{"compound": "Zr2FeRu", "space_group": "P4/mmm", "method": "r²SCAN", "energy above hull [meV/atom]": 60, "cohesive energy [eV/atom]": 5.96, "states at Fermi level [per eV per atom]": 0.36, "unenhanced Sommerfeld coefficient [mJ/(mol K²)]": 3.44, "density [g/cm³]": 8.40}
{"compound": "Dy2Ni12P7", "space_group": "P-6", "method": "r²SCAN", "energy above hull [meV/atom]": 0.0, "states at Fermi level [per eV per atom]": 0.47, "unenhanced Sommerfeld coefficient [mJ/(mol K²)]": 23.3, "density [g/cm³]": 8.10}
{"compound": "(In2O3)0.905(SnO2)0.095 glass", "method": "r2SCAN+rVV10", "remark": "a learned potential made the glass", "vibrational entropy at 300 K [k_B per atom]": 2.71, "zero-point energy [meV/atom]": 60.0}
{"compound": "ordered VS1.5Se0.5", "space_group": "Pm", "system": "same cell size and shape as Mo2S3Se", "method": "PBEsol+DMFT", "electronic heat capacity coefficient γ [mJ/(mol K²)]": 12.675}
{"compound": "Ca2Cu3Al2", "space_group": "C2/m", "method": "r²SCAN", "energy above hull [meV/atom]": 74, "cohesive energy [eV/atom]": 3.50, "states at Fermi level [per eV per atom]": 0.44, "unenhanced Sommerfeld coefficient [mJ/(mol K²)]": 7.28, "density [g/cm³]": 3.93}
{"compound": "Mn2ZnGe", "space_group": "P4/mmm", "method": "r²SCAN", "energy above hull [meV/atom]": 34, "cohesive energy [eV/atom]": 3.08, "states at Fermi level [per eV per atom]": 0.33, "unenhanced Sommerfeld coefficient [mJ/(mol K²)]": 3.08, "density [g/cm³]": 7.32}
{"compound": "ordered Sc1.5Al0.5N", "space_group": "P63/mmc", "method": "r²SCAN", "energy above hull [meV/atom]": 59, "cohesive energy [eV/atom]": 5.78, "states at Fermi level [per eV per atom]": 0.35, "unenhanced Sommerfeld coefficient [mJ/(mol K²)]": 2.49, "density [g/cm³]": 3.62}
{"compound": "V3WCr4", "space_group": "P4/mmm", "method": "r²SCAN", "energy above hull [meV/atom]": 70, "cohesive energy [eV/atom]": 4.45, "states at Fermi level [per eV per atom]": 0.75, "unenhanced Sommerfeld coefficient [mJ/(mol K²)]": 14.16, "density [g/cm³]": 8.77, "formation energy with spin-orbit coupling [eV/atom]": 0.048}
{"compound": "Sc15VRu8OsPt7", "space_group": "Cm", "system": "element: V", "method": "r2SCAN, harmonic", "ratio of the lowest phonon gap's upper edge to its lower (1 if there is no gap) by r2SCAN": 1, "zero-point energy by r2SCAN [meV per atom]": 33.5, "vibrational entropy at 298 K by r2SCAN [J/(mol K)]": 1008, "mean frequency of V's vibrations by r2SCAN [cm⁻¹]": 192, "mean force constant of V by r2SCAN [N/m]": 117, "root-mean-square displacement of V along one axis at 0 K by r2SCAN [Å]": 0.0433}
{"compound": "Ti4Ni2O", "space_group": "Fd-3m", "method": "r2SCAN, harmonic", "vibrational entropy at 298 K by r2SCAN [J/(mol K)]": 170.8, "highest phonon at Γ without the LO shift by r2SCAN [cm⁻¹]": 480, "most imaginary phonon (negative, or 0 if there is none) by r2SCAN [cm⁻¹]": 0, "lowest optical phonon at Γ (negative if imaginary) by r2SCAN [cm⁻¹]": 117, "mean phonon frequency by r2SCAN [cm⁻¹]": 248, "zero-point energy by r2SCAN [meV per atom]": 46.1}
{"compound": "Na4InNp3S8", "space_group": "R-3m", "method": "r²SCAN", "energy above hull [meV/atom]": 27, "cohesive energy [eV/atom]": 4.41, "states at Fermi level [per eV per atom]": 0.17, "unenhanced Sommerfeld coefficient [mJ/(mol K²)]": 6.6, "density [g/cm³]": 5.20, "formation energy with spin-orbit coupling [eV/atom]": -1.658}
{"compound": "SrRh6Sn3Si", "space_group": "P-6m2", "method": "r²SCAN", "energy above hull [meV/atom]": 0.0, "cohesive energy [eV/atom]": 5.08, "states at Fermi level [per eV per atom]": 0.53, "unenhanced Sommerfeld coefficient [mJ/(mol K²)]": 13.8, "density [g/cm³]": 9.42, "formation energy with spin-orbit coupling [eV/atom]": -0.635}